Ag2NaNbSe4 (I-42m, No. 121), in the K2NaNbSe4 lattice by GGA-PBEsol => computed bandgap energy 0.18 eV
double perovskite Sr2FeWO6 by r2SCAN+U => mass density 6.69 g/cm3, energy above the lowest-energy combination of other phases -20 meV atom⁻¹
Hf7SiO16 (P1, No. 1) by r²SCAN => bulk modulus B 172 GPa
amorphous 36.1La2O3–63.9TiO2 (mol%) by r2SCAN+rVV10 (remark: a learned potential made the glass; this method failed its lab check; its conductivities tend to be low) => Allen–Feldman thermal conductivity κAF at T = 100 K 0.398 W/(m·K), Allen–Feldman thermal conductivity κAF at T = 150 K 0.547 W/(m·K), Allen–Feldman thermal conductivity κAF at T = 200 K 0.656 W/(m·K), Allen–Feldman thermal conductivity κAF at T = 250 K 0.733 W/(m·K), Allen–Feldman thermal conductivity κAF at T = 400 K 0.857 W/(m·K), Allen–Feldman thermal conductivity κAF at T = 500 K 0.895 W/(m·K)
InVCl2F (P4/mmm) by r2SCAN+U shifted to the HSE06 gap => computed optical absorption onset relative to Eg 0.68 eV, direct absorption edge (α = 10 μm⁻¹) 3.96 eV, direct-transition absorption coefficient α(589 nm) 0.00 per μm, ideal PCE at 0.5 μm absorber thickness (direct transitions only) 4.0 %
MgIr2Zn3Si2 (P3m1, No. 156) by r²SCAN => N_5d(EF) of Ir in states/(eV·Ir atom) 0.21, N_3d(EF) of Zn in states/(eV·Zn atom) 0.006, N_3p(EF) of Si in states/(eV·Si atom) 0.24
Sr2Sb2O2S3 (C2/m) by HSE => enthalpy of formation -1.58 eV/atom
ZrSi2O6 (C2/c, No. 15), native Zr interstitial, Δμ at the growth limit of lowest defect ΔHf by r2SCAN with HSE06 band edges => formation energy with the Fermi level at midgap 1.24 eV
Hf2O3 (P-4m2, No. 115) by r²SCAN => atomic volume 11.0 Å³/atom
KErTe2 (R-3m, No. 166), T = 300 K by r2SCAN+rVV10 => wavenumber below which vibrational modes carry 50% of the heat current 53 cm-1, wavenumber below which vibrational modes carry 90% of the heat current 112 cm-1
orthorhombic MoO3(100) on a cubic ZnTe(110) substrate, coincidence cell 2 by r2SCAN+rVV10 with HSE06 band edges => ΔEv (MoO3 relative to ZnTe) -2.74 eV, ΔEc (MoO3 relative to ZnTe) -1.57 eV
YLuBiO2 (I4mm) by r²SCAN => min. optical phonon freq. at Γ (imag. as negative) 52.44 cm-1
Ir4Ga3Al(103) surface (P4/mmm, No. 123) by r²SCAN => work function φ 4.79 eV
RuO2 (P21/c) by HSE => magnitude of the largest Ru magnetic moment within atomic spheres 0.81 μ_B
BaB2Se4 (I4/m, No. 87) by r²SCAN => mean net atomic charge of Ba from Bader analysis 1.55 e, mean net atomic charge of B from Bader analysis 0.85 e, mean net atomic charge of Se from Bader analysis -0.81 e
cubic ScAl3(110) on an orthorhombic Zn2SnO4(001) [spinel (100)] substrate by r2SCAN+rVV10 => minimum interfacial distance 1.84 angstrom, interface dipole Δ -0.21 eV
KTlUCl6 (P-31c, No. 163) by r2SCAN+U => CBM effective mass 36.00 m_e
monolayer HfSe2 on Rh(100) by r2SCAN+rVV10 => energy per unit area to separate the interface into unrelaxed slabs 1.47 J m-2, interlayer distance 2.19 angstrom, contact work function 5.19 eV, shift of the vacuum level caused by the 2D overlayer -0.263 eV
Ca2AlTiSi2O9F (P1, No. 1) by HSE => computed direct band gap 5.28 eV, computed band-gap energy (incl. SOC) 5.24 eV
Mg2HgS3 (Fdd2, No. 43), Mg-on-Hg antisite defect by HSE => (+2/0) CTL above the VBM 0.13 eV, (+2/0) CTL below the CBM 2.62 eV
Zr3CuZn3 (Imm2, No. 44) by r²SCAN => g(EF) 0.62 per eV per atom
NaSeH (R3m) by r²SCAN => computed bandgap energy 3.18 eV
wurtzite InSb (P63mc, No. 186), substitutional Te impurity at the Sb site, Δμ at the growth limit of lowest defect ΔHf by r2SCAN+rVV10 with HSE06 band edges => formation energy at the VBM for charge state +1 -0.07 eV, formation energy at the VBM for charge state 0 0.30 eV
Cd2SeS (I-42d), carriers: both by PBEsol, with HSE06's band energies => electron mobility μe along the most favorable axis, from full electron–phonon matrix elements 650 cm²/Vs, basal-plane electron mobility (tetragonal, trigonal or hexagonal crystal) 650 cm²/Vs, electron mobility μn parallel to c (tetragonal, trigonal or hexagonal symmetry) 620 cm²/Vs, μ(m*_DOS/m0)^(3/2) for electrons 33 cm²/Vs, electron momentum scattering time 53 fs, magnitude of the Seebeck coefficient at an electron concentration of 10¹⁸ cm⁻³ in that model 210 uV/K
C10H12N2O6S2 (P21/c) by r2SCAN+rVV10 => electron effective mass for density of states calculations 3.4 m_e, conduction band effective density of states Nc at 300 K 1.5e+20 cm⁻³, splitting between the lowest and second-lowest conduction bands 0.08 eV, valence-band hole effective mass 2.0 m_e, density-of-states mass md* for holes 3.0 m_e, VB effective density of states at 300 K 1.3e+20 cm⁻³
LaAu2Al3 (P6/mmm, No. 191) by r²SCAN => ħω_p 5.50 eV, rms band velocity at the Fermi level 9.07 ×10⁵ m/s, resistivity–mean free path product (ρλ) 15.2 ×10⁻¹⁶ Ω m², smallest intraband plasma frequency 5.20 eV, ωp,max 5.64 eV, ρ0λ along the best axis 14.0 ×10⁻¹⁶ Ω m²
cubic Fe(110) on a hexagonal WS2(0001) substrate by r2SCAN+rVV10 => minimum interfacial distance 2.24 angstrom, interface dipole Δ 0.46 eV
CeAsO3 (P21/m) by r2SCAN+U => relative change in magnetic moment per unit volumetric strain, (dM/M)/(dV/V) 0.07, bulk modulus 107 GPa
Si8C7Ge (Pmm2, No. 25), neutral vacancy on the Si sublattice (site 3 of 6), 64-atom host supercell by GGA-PBEsol => N(E) within ~0.4 eV of EF 0.137 states/eV per atom
Y4OsCl4 (C2/c, No. 15) by r2SCAN+rVV10 => CBM effective mass 3.00 m_e
CaCo2Zn (R3m) by r2SCAN + spin-orbit coupling => spin magnetization 0.42 T
Sb(TeO3)Cl (Pnma) by r2SCAN+rVV10 => CBM effective mass 1.10 m_e